Computed values

Crystal  Space group  Method  Remark  Result
Na2CrAs  Cmcm, orthorhombic  r2SCAN  -  total spin moment 0.00 μB per formula unit
Fe2GaC  P63/mmc, hexagonal  LDA  not the ground state  total magnetic moment per formula unit 1.66 μB
AgIn3Sb2Te2  P-4m2, tetragonal  HSE06  -  magnetic moment 0.00 μB/formula unit
BaFe3TiO7  P312, trigonal  r2SCAN+U  -  total spin moment 0.00 μB per formula unit
NaRhF6  R-3, rhombohedral  SCAN+rVV10  other calculations of this phase find no net moment  net magnetic moment 2.0 μB/formula unit
LiOH  P4/nmm  HSE06  -  total magnetic moment per formula unit 0.00 μB
Cs2SrMnBr6  Fm-3m, cubic  TASK  another spin order may be lower  net moment m per formula unit 5.0 μ_B
Ruddlesden-Popper Sr3Fe2O6  -  r2SCAN  -  magnetic moment per formula unit 0.00 μB
WReSSe3  P3m1, trigonal  PBE+D3(BJ)  -  net magnetic moment 0.34 μB/formula unit
CaB2O4  Pbcn  HSE06  -  net magnetic moment 0.00 μB per formula unit
Ta2NbN3  P-62m, hexagonal  r2SCAN  -  net moment m per formula unit 0.00 μ_B
Ti2Ni2Cd  P4/mbm, tetragonal  r2SCAN  -  magnetic moment 0.00 μB/formula unit
BaTiS3  R-3m, rhombohedral  r2SCAN  -  total spin moment per formula unit 0.00 μB
Mn2Ir3Ge  P63/mmc, hexagonal  LDA  not the ground state  magnetic moment 8.33 μB/formula unit
CuTiO3  P-1, triclinic  r2SCAN  -  net moment per formula unit 0.00 μB
Hf7O11N2  C2/m, monoclinic  PBE  -  total magnetic moment per formula unit 0.00 μB
Pb2ZrRuO6  P4/mmm, tetragonal  r2SCAN+rVV10  another spin order may be lower  magnetic moment per formula unit 2.15 μB
SiO2  C2/c  PBE0  -  total magnetization 0.00 μB per formula unit
RhGeS  P21/c  PBE  -  magnetic moment per formula unit 0.00 μB
HAsO3  P21/c  r2SCAN+rVV10  -  total magnetic moment 0.00 μB per formula unit
Pb2PtO6  P42/mnm, tetragonal  r2SCAN  -  total magnetic moment per formula unit 0.00 μB
BaCaO2  I41/amd, tetragonal  r2SCAN  -  total magnetic moment per formula unit 0.00 μB
MnPdNiGa  I-4m2  PBEsol  another spin order may be lower  net moment 4.03 μB/formula unit
HfOsBe2  Amm2, orthorhombic  r2SCAN  -  magnetic moment per formula unit 0.00 μB
Fe2CoAl  F-43m  HSE06  -  net moment 6.71 μB/formula unit
MgFeF4  Cmmm, orthorhombic  r2SCAN+U  -  magnetic moment per formula unit 0.00 μB
Al5WO9  P-3, trigonal  r2SCAN  -  net moment per formula unit 0.00 μB
A15 Nb3Os  Pm-3n, cubic  r2SCAN  -  magnetic moment 0.00 μB/formula unit
Cu5Co3  P-6m2, hexagonal  PBE  another spin order may be lower  net moment 4.92 μB/formula unit
Sr3TiNb4O15  P4bm  r2SCAN  -  magnetic moment per formula unit 0.00 μB
Ta4NbFe  C2/m, monoclinic  AM05  -  magnetic moment 0.16 μB per formula unit
Si13Se2  P-4m2, tetragonal  r2SCAN+rVV10  -  magnetic moment 0.00 μB/formula unit